Calculated properties

compound & space group & method & Vickers hardness (empirical model) [GPa] & longitudinal wave speed c$_L$ in a polycrystal [km/s] & polycrystalline transverse sound velocity [km/s] & Debye temperature (elastic) [K] \\
\hline
B$_4$As$_3$P & P-43m, No. 215 & DFT (PBEsol) & 20.45 & 8.319 & 5.342 & 741.3 \\